- As4MgSn2Zn in I-4: r2SCAN+rVV10 with HSE06 band edges p-type doping limit above the VBM 0.27 eV, depth of the n-type pinning level below E_C -0.30 eV
- Ba3Lu4O9 in R3: r2SCAN with HSE06 band edges p-type doping limit above the VBM 0.72 eV
- Ga5As3S3 in Pmm2: r2SCAN with HSE06 band edges p-type doping limit above the VBM 0.23 eV, depth of the n-type pinning level below E_C 0.24 eV
- beta-BH4K: r2SCAN with HSE06 band edges (remark: only lower bounds) p-type doping limit above the VBM 4.90 eV, depth of the n-type pinning level below E_C 0.32 eV
- wurtzite BeTe in P63mc: r2SCAN with HSE06 band edges p-type doping limit above the VBM -1.03 eV, depth of the n-type pinning level below E_C 0.99 eV